Computed values

| crystal | symmetry | theory | remark | result |
|---|---|---|---|---|
| RhRuP | F-43m | DFT (r2SCAN) | - | cell volume (12 atoms) 167.3 Å³ |
| Ti6Rh3Pd4GeAs6 | R3 | DFT (r2SCAN) | - | unit cell volume (hexagonal axes, Z = 3) 1064 Å³; volume per atom 17.74 Å³ |
| Pd4Pt2TiZr | P4/mmm | DFT (r2SCAN) | - | cell volume V 123.7 Å³; number of formula units Z 1; volume per atom 15.47 Å³ |
| Al2Ba3GeSi | C2/c | DFT (r2SCAN) | - | volume of the conventional unit cell 890.5 Å³; number of atoms in the cell 28; volume per atom 31.80 Å³ |
| wurtzite ZnTe | P63mc | r2SCAN+D4 | - | unit-cell volume 112.9 Å³; number of atoms in the cell 4; volume per atom 28.22 Å³ |
| MgVCo4Ga2 | P4/mmm | MACE-MPA-0 (machine-learned potential) | - | unit cell volume 97.74 Å³; number of formula units Z 1 |
| NiRu9 | P-6m2 | DFT-PBEsol | - | conventional cell volume (10 atoms) 130.8 Å³ |
| GdAs | Fm-3m | r2SCAN+D4 | - | unit cell volume (8 atoms) 202.1 Å³ |
| TiWSi4 | C2/m | BLYP | - | volume of the conventional unit cell 177.9 Å³; number of atoms in the cell 12 |
| Al3TiN4 | Pm-3m | SevenNet-l3i5 (machine-learned potential) | - | unit-cell volume (8 atoms) 71.03 Å³; volume per atom 8.879 Å³ |
| La3O3(BO3) | R-3 | DFT (r2SCAN) | - | cell volume V (hexagonal axes) 948.6 Å³; number of atoms in the cell 60 |
| CaCe2Se4 | I-42d | r2SCAN+rVV10 | - | conventional cell volume 715.7 Å³; number of atoms in the cell 28 |
| Cd5SSe4 | Imm2 | PET-OMat-S (machine-learned potential) | - | unit cell volume 582.1 Å³; number of formula units Z 2 |
| CoLaSi | I41md | DFT (r2SCAN) | - | conventional cell volume 241.4 Å³; number of formula units Z 4; volume per atom 20.12 Å³ |
| Re2TaCoO5 | Pm | r2SCAN+U | - | conventional cell volume 101.2 Å³; number of atoms in the cell 9 |
| In2SbI | P63mc | PBE+D3(BJ) | - | unit cell volume 320.8 Å³; number of atoms in the cell 8 |
| Pt6Pd2NaSi6 | Cmm2 | DFT (r2SCAN) | - | volume of the unit cell (30 atoms) 507.0 Å³ |
| CoMgK2F6 | P4/mmm | r2SCAN+U | - | unit cell volume (10 atoms) 130.4 Å³; volume per atom 13.04 Å³ |
| Cu5Ca | P6/mmm | DFT-PBEsol | - | unit cell volume (Z = 1) 87.27 Å³ |
| InCdPd2 | Fm-3m | DFT (r2SCAN) | - | volume of the conventional unit cell 274.4 Å³; number of formula units Z 4; volume per atom 17.15 Å³ |
| CsICl2 | Pnma | r2SCAN+rVV10 | - | volume of the unit cell (Z = 4) 567.7 Å³ |
| Pd3Ni | P63/mmc | DFT-PBEsol | - | conventional cell volume (Z = 2) 109.6 Å³ |
| SrPd2As2 | P4/mmm | PET-OMat-S (machine-learned potential) | - | unit cell volume (5 atoms) 102.7 Å³ |
| BiIn2Ag | R3m | DFT (r2SCAN) | - | unit cell volume (hexagonal axes, Z = 3) 324.8 Å³ |
| ZnTaHf | Ima2 | r2SCAN+D3(BJ)-ATM+SOC | - | volume of the conventional unit cell (Z = 4) 210.9 Å³ |
| LaRu2GeSi | I4mm | DFT (r2SCAN) | - | cell volume V 183.2 Å³; number of formula units Z 2 |
| TlPN2 | Fd-3m | PET-MAD-S 1.6 (machine-learned potential) | - | conventional cell volume 421.3 Å³; number of atoms in the cell 32; volume per atom 13.16 Å³ |
| CoSbAs | P21/c | r2SCAN+rVV10 | - | unit-cell volume (12 atoms) 208.6 Å³ |
| Sb2S3 | R-3m | MACE-MPA-0+D3(BJ) (machine-learned potential) | - | cell volume (hexagonal axes) 353.6 Å³; number of formula units Z 3 |
| TiHf3N5 | Cm | DFT (r2SCAN) | - | unit cell volume (18 atoms) 219.1 Å³; volume per atom 12.17 Å³ |
| Ga2PSb | C2/m | PET-OMat-S (machine-learned potential) | doubtful | unit cell volume 165.6 Å³; number of formula units Z 2 |
| ZnSr2AsP | P21/m | r2SCAN+rVV10 | - | unit cell volume 274.0 Å³; number of formula units Z 2 |